- Ca4NiAg (space group C2/c): r²SCAN heat of formation -0.10 eV per atom
- W2MoS3Se3 (space group Cm): HSE06+D3(BJ) (remark: doubtful: it includes the strain energy of another functional's geometry) heat of formation -0.83 eV per atom
- K3NdTm2S6 (space group C2/m): r²SCAN+rVV10 heat of formation -2.18 eV per atom
- EuZn2P2 (space group P-3m1): r²SCANh heat of formation -0.88 eV per atom
- Sc2NbMn5B2 (space group P4/mbm): r²SCAN heat of formation -0.24 eV per atom
- Fe3Al9Si (space group P63/mmc): r²SCAN heat of formation -0.23 eV per atom
- Cu2NiPSe4 (space group P1): r²SCAN heat of formation -0.16 eV per atom
- RbTl3(SeO4)2 (space group P-3m1): r²SCAN heat of formation -1.06 eV per atom
- iridarsenite (IrAs2) (space group P21/c): PBE0 heat of formation -0.67 eV per atom
- Ba3Al2ThO8 (space group P-3m1): r²SCAN heat of formation -3.31 eV per atom
- WMoAsPBr2 (space group P3m1), superlattice with 1/1 periodicity: rev-vdW-DF2 heat of formation -0.21 eV per atom
- LaCePt8 (space group P4/nmm), 2 + 2 superlattice: r²SCAN heat of formation -0.61 eV per atom
- Ti2MoSn (space group Cmcm): AM05 (remark: doubtful: it includes the strain energy of another functional's geometry) heat of formation -0.37 eV per atom
- Au3SeF (space group Pmma): r²SCAN+rVV10 heat of formation -0.15 eV per atom
- Fe4Co5 (space group I4/mmm): GAM heat of formation -0.07 eV per atom
- SrGaAlS4 (space group P4/nbm): LAK (remark: doubtful: it includes the strain energy of another functional's geometry) heat of formation -1.58 eV per atom
- TiSn (space group P63/mmc): vdW-DF-C09 heat of formation -0.12 eV per atom
- SrSn2 (space group P-3m1): vdW-DF2 heat of formation -0.54 eV per atom
- TiN (space group R3m): r²SCAN heat of formation -1.84 eV per atom [expt.: TiN (Fm-3m): formation enthalpy = -337.86 kJ/mol (298 K)]
- ZnAl2SnO5 (space group C2/m): r²SCAN+rVV10 heat of formation -2.49 eV per atom
- Li3AcSb2 (space group P-3m1): PET-OMat-S (machine-learned potential) heat of formation -0.86 eV per atom
- Hf4SnC2Sb (space group P-6m2): r²SCAN heat of formation -0.83 eV per atom
- Ba2AlIn3O8 (space group P3): MACE-MPA-0 (machine-learned potential) heat of formation -2.20 eV per atom
- MgGa2SiN4 (space group I-42m): r²SCAN+rVV10 heat of formation -1.04 eV per atom
- Ag2HgSiSe3S (space group Cm): HSE06+D3 heat of formation -0.34 eV per atom
- CdHgZn2S4 (space group Ama2): DFT-LDA (remark: doubtful: it includes the strain energy of another functional's geometry) heat of formation -0.67 eV per atom
- Ti2FeN (space group P4/nmm): r²SCAN heat of formation -1.08 eV per atom
- BaLaPuO6 (space group P-31c): r²SCAN+U heat of formation -2.97 eV per atom
- Cu4MoO5 (space group I4): r²SCAN heat of formation -1.10 eV per atom
- In4Ga2Sb3As3 (space group P-4m2): SG4 heat of formation -0.07 eV per atom
- Ag3SbBr8 (space group R-3m): r²SCAN+rVV10 heat of formation -0.42 eV per atom
- Y4C2Te (space group R-3m): HSE (remark: doubtful: it includes the strain energy of another functional's geometry) heat of formation -0.76 eV per atom